- Sr₂Mg(BO₃)₂(201̄) in C2/m, terminated by BO over Sr: r²SCAN vertical relaxation of surface boron (negative towards the centre of the slab) -0.23 Å, vertical relaxation of surface oxygen (negative towards the centre of the slab) 0.08 Å